Sc2TeS [P4/mmm] | DFT-LDA | cell volume V 81.32 Å³ | number of atoms in the cell 4
Br<sub>6</sub>HTcTl [P1] | r²SCAN+rVV10 | volume of the conventional unit cell 266.9 Å³ | number of formula units Z 1
LuTaO4 [Cmmm] | WC | conventional cell volume (Z = 2) 153.2 Å³ | volume per atom 12.77 Å³
Cu2Be3S5 [I-4m2] | DFT (PBE) | conventional cell volume 314.2 Å³ | number of formula units Z 2
BaIn<sub>2</sub> [P4/nmm] | DFT (PBEsol) | unit-cell volume 199.1 Å³ | number of formula units Z 2
PbHfO<sub>3</sub> (lead hafnium oxide) [R3c] | PET-OMat-S (machine-learned potential) | volume of the conventional unit cell (hexagonal axes, Z = 6) 432.2 Å³
Hf2Sn [P63/mmc] | hybrid DFT (HSE06) | unit cell volume 128.5 Å³ | number of formula units Z 2
LiBa2CuP2 [P-6m2] | DFT (PBEsol) | unit cell volume 141.6 Å³ | number of formula units Z 1
perovskite rubidium trifluoromanganate | PBE+U | volume of the unit cell 80.07 Å³ | number of atoms in the cell 5 | volume per atom 16.01 Å³
S<sub>7</sub>SeTi<sub>3</sub>Zr [P3m1] | optB88-vdW | volume of the conventional unit cell 244.9 Å³ | number of formula units Z 1
H<sub>4</sub>B<sub>2</sub>O<sub>4</sub> (tetrahydroxydiborane) [P2<sub>1</sub>/c] | vdW-DF2 | volume of the unit cell 378.8 Å³ | number of formula units Z 4
3R-moly disulfide [R3m] | SevenNet-l3i5+D3(BJ) (machine-learned potential) | unit cell volume (hexagonal axes, Z = 3) 156.1 Å³ | volume per atom 17.35 Å³
Li<sub>5</sub>O<sub>10</sub>Ta<sub>3</sub> [P-1] | DFT (r2SCAN) | unit cell volume (Z = 2) 384.5 Å³
Er<sub>2</sub>Mg [I4/mmm] | PBEsol+U | unit cell volume 196.8 Å³ | number of atoms in the cell 6 | volume per atom 32.80 Å³
IrSb<sub>2</sub> [P2<sub>1</sub>/c] | DFT (r2SCAN) | unit-cell volume (Z = 4) 268.4 Å³
Ba6Mn2PdTe3O18 [Immm] | r²SCAN+U | unit cell volume 842.4 Å³ | number of atoms in the cell 60
rutile-type zirconium(IV) oxide [P4<sub>2</sub>/mnm] | DFT (PBEsol) | unit cell volume (6 atoms) 75.80 Å³
AlP<sub>2</sub>Sc [R3m] | PET-OMat-S (machine-learned potential) | volume of the conventional unit cell (hexagonal axes) 281.5 Å³ | number of formula units Z 3
AgAl<sub>2</sub>ISe<sub>3</sub> [Cm] | OFR2 | volume of the conventional unit cell (14 atoms) 375.4 Å³ | volume per atom 26.81 Å³
AlTh2GeTe2 [Immm] | DFT (r2SCAN) | unit cell volume 331.8 Å³ | number of atoms in the cell 12
Ba<sub>3</sub>Bi<sub>4</sub>In<sub>4</sub> [Immm] | r²SCAN+rVV10 | conventional cell volume 771.5 Å³ | number of atoms in the cell 22 | volume per atom 35.07 Å³
BrClPt [R-3m] | r²SCAN+rVV10 | unit cell volume (hexagonal axes) 1354 Å³ | number of atoms in the cell 54 | volume per atom 25.07 Å³
Ga<sub>3</sub>Gd [P6<sub>3</sub>/mmc] | DFT (r2SCAN) | cell volume V 155.8 Å³ | number of formula units Z 2
Al<sub>2</sub>Cu<sub>3</sub>Zn [Immm] | DFT (PBEsol) | unit-cell volume (24 atoms) 305.2 Å³
SiSe (silicon monoselenide) [Cmc2<sub>1</sub>] | r²SCAN+rVV10 | cell volume 195.1 Å³ | number of atoms in the cell 8 | volume per atom 24.39 Å³
As<sub>2</sub>Ca<sub>3</sub>Cs<sub>4</sub>S<sub>2</sub> [Cccm] | HSE06+D3 | unit cell volume 1550 Å³ | number of formula units Z 4
Hg<sub>2</sub>S<sub>3</sub>SeZn<sub>2</sub> [R3m] | DFT (r2SCAN) | volume of the conventional unit cell (hexagonal axes) 563.7 Å³ | number of formula units Z 3 | volume per atom 23.49 Å³
LiGaO2 [I-42d] | DFT (r2SCAN) | volume of the unit cell (16 atoms) 171.4 Å³
In<sub>5</sub>NiY<sub>3</sub> [P-62m] | DFT (r2SCAN) | unit cell volume (9 atoms) 211.2 Å³ | volume per atom 23.47 Å³
In<sub>2</sub>O<sub>7</sub>Ti<sub>2</sub> [Fd-3m] | r²SCANh | unit-cell volume (Z = 8) 973.3 Å³
h-MgO [P63/mmc] | MACE-MPA-0 (machine-learned potential) | cell volume (4 atoms) 44.95 Å³
KBiO<sub>3</sub> (potassium bismuthate) [R-3] | PBEsol+D3 | conventional cell volume (hexagonal axes) 518.9 Å³ | number of atoms in the cell 30